In3Ga3As2Sb4 (space group P3m1) by SevenNet-l3i5 (machine-learned potential) -> shear modulus (Hill average) 16.37 GPa, Young's modulus (Hill average) 42.73 GPa, elastic constant C11 59.41 GPa, elastic constant C12 25.67 GPa, elastic constant C13 23.13 GPa, elastic constant C33 67.05 GPa
Hf2SnS5Se (space group P3m1, trigonal) by SevenNet-0+D3(BJ) (machine-learned potential) -> shear modulus (Hill average) 22.56 GPa, Young's modulus (Hill average) 57.62 GPa, elastic constant C11 124.6 GPa, elastic constant C12 38.37 GPa, elastic constant C13 17.43 GPa, elastic constant C33 45.71 GPa
Ca2FeRu3Si2P2 (space group Ima2, orthorhombic) by PET-OMat-S (machine-learned potential) -> shear modulus (Hill average) 75.61 GPa, Young's modulus (Hill average) 185.2 GPa, highest zone-centre vibration of the computed cell 397.8 cm⁻¹, energy relative to the C2 order -3.232 meV/atom, Poisson's ratio (Hill average) 0.225, longitudinal speed of sound in a polycrystal 6.095 km/s
Zr4MoN5 (space group R-3m, rhombohedral) by PET-OMat-S (machine-learned potential) -> shear modulus (Hill average) 109.1 GPa, Young's modulus (Hill average) 285.3 GPa, elastic constant C11 366.6 GPa, elastic constant C12 179.8 GPa, elastic constant C13 187.3 GPa, elastic constant C33 384.2 GPa
Pt3CuAl2 (space group P3m1, trigonal) by PET-OMat-S (machine-learned potential) -> shear modulus (Hill average) 23.15 GPa, Young's modulus (Hill average) 66.19 GPa, elastic constant C11 200.3 GPa, elastic constant C12 131.9 GPa, elastic constant C13 118.2 GPa, elastic constant C33 279.2 GPa
C4Nb5Mo3 (space group Cm, monoclinic) by PET-MAD-S 1.6 (machine-learned potential) -> shear modulus (Hill average) 95.25 GPa, Young's modulus (Hill average) 250.6 GPa, highest zone-centre vibration of the computed cell 640.5 cm⁻¹, energy of mixing from CMo2 and CNb2 in the P-3m1 structure -14.26 meV/atom, Poisson's ratio (Hill average) 0.315, longitudinal speed of sound in a polycrystal 6.556 km/s
BaGe7P12 (space group R-3) by PET-OMat-S (machine-learned potential) -> shear modulus (Hill average) 28.74 GPa, Young's modulus (Hill average) 69.43 GPa, elastic constant C11 89.48 GPa, elastic constant C12 21.86 GPa, elastic constant C13 17.02 GPa, elastic constant C33 69.28 GPa
MgK2ZnH6 (space group Fm-3m) by B3LYP -> shear modulus (Hill average) 22.29 GPa, Young's modulus (Hill average) 56.30 GPa, elastic constant C11 49.86 GPa, elastic constant C12 34.49 GPa, elastic constant C44 43.81 GPa, highest zone-centre vibration of the computed cell 1350 cm⁻¹
TaCo5Zn4 (space group P4/mmm) by MACE-MPA-0 (machine-learned potential) (remark: doubtful: the cell is unstable against strain in DFT) -> shear modulus (Hill average) 59.65 GPa, Young's modulus (Hill average) 159.6 GPa, elastic constant C11 189.0 GPa, elastic constant C12 146.5 GPa, elastic constant C13 146.7 GPa, elastic constant C33 223.0 GPa
RaSr2Pb6As6 (space group P-31m, trigonal) by PET-MAD-S 1.6 (machine-learned potential) -> shear modulus (Hill average) 7.44 GPa, Young's modulus (Hill average) 20.86 GPa, elastic constant C11 48.63 GPa, elastic constant C12 40.24 GPa, elastic constant C13 23.91 GPa, elastic constant C33 46.55 GPa
Zr2MoSb (space group P4/mmm) by PET-OMat-S (machine-learned potential) -> shear modulus (Hill average) 46.04 GPa, Young's modulus (Hill average) 123.0 GPa, elastic constant C11 194.5 GPa, elastic constant C12 95.74 GPa, elastic constant C13 85.48 GPa, elastic constant C33 201.4 GPa
Ac4SeS3Br4 (space group I-42m, tetragonal) by PET-OMat-S (machine-learned potential) -> shear modulus (Hill average) 12.90 GPa, Young's modulus (Hill average) 35.26 GPa, highest zone-centre vibration of the computed cell 261.3 cm⁻¹, energy of mixing from AcSBr and AcSeBr in the P4/nmm structure 4.243 meV/atom, Poisson's ratio (Hill average) 0.367, longitudinal speed of sound in a polycrystal 3.224 km/s
Rh3Ni3Ru2Al8 (space group P4/mmm, tetragonal) by PET-OMat-S (machine-learned potential) -> shear modulus (Hill average) 92.19 GPa, Young's modulus (Hill average) 236.4 GPa, elastic constant C11 314.8 GPa, elastic constant C12 91.37 GPa, elastic constant C13 135.3 GPa, elastic constant C33 273.7 GPa
BaSrAg2Sb2 (space group P-3m1, trigonal) by PET-MAD-S 1.6 (machine-learned potential) -> shear modulus (Hill average) 26.60 GPa, Young's modulus (Hill average) 65.78 GPa, elastic constant C11 100.9 GPa, elastic constant C12 31.46 GPa, elastic constant C13 22.71 GPa, elastic constant C33 47.41 GPa
Y3Lu5O4 (space group C2, monoclinic) by SevenNet-0 (machine-learned potential) -> shear modulus (Hill average) 36.54 GPa, Young's modulus (Hill average) 99.12 GPa, Poisson's ratio (Hill average) 0.356, longitudinal speed of sound in a polycrystal 4.332 km/s, transverse speed of sound in a polycrystal 2.047 km/s, elastic Debye temperature 256.4 K
MgAl2Se2Te2 (space group C2, monoclinic) by DFT-PBEsol -> shear modulus (Hill average) 16.92 GPa, Young's modulus (Hill average) 43.27 GPa, Poisson's ratio (Hill average) 0.279, longitudinal speed of sound in a polycrystal 3.666 km/s, transverse speed of sound in a polycrystal 2.030 km/s